Simulation summary

Calculations on CaSrNF (R3m) with hybrid DFT (HSE06) yield a conventional cell volume (hexagonal axes) of 215.0 Å³, a number of formula units Z of 3 and a volume per atom of 17.92 Å³. With HSEsol+SOC, we obtain for Ag$_2$Ge$_4$Sb$_5$As (Cm) a conventional cell volume of 669.3 Å³ and a number of formula units Z of 2. With DFT (r2SCAN), we obtain for HfZrRh2As2 (R3m) a conventional cell volume (hexagonal axes, 18 atoms) of 333.1 Å³ and a volume per atom of 18.51 Å³. With PET-OMat-S (machine-learned potential), we obtain for In$_2$AsP (P3m1) a conventional cell volume of 112.1 Å³ and a number of formula units Z of 1.